| crystal | space group | system | theory | remark | (0/+1) defect level above the top of the valence band [eV] | (0/+1) defect level below the bottom of the conduction band [eV] |
|---|---|---|---|---|---|---|
| TaCoSr$_2$O$_6$ | No. 225 | La on the Sr site | r²SCAN with HSE06 band edges | further charges may be stable | 3.58 | 0.40 |